r2SCAN+rVV10 predicts that Ag4MnTe4 (I-42m, no. 121) has a vibrational entropy at 50 K of 104.4 J/(mol K), a vibrational entropy at 100 K of 213.3 J/(mol K), a vibrational entropy at 200 K of 352.8 J/(mol K), a vibrational entropy at 298 K of 439.2 J/(mol K), a vibrational entropy at 600 K of 594.0 J/(mol K) and a vibrational entropy at 1000 K of 708.3 J/(mol K).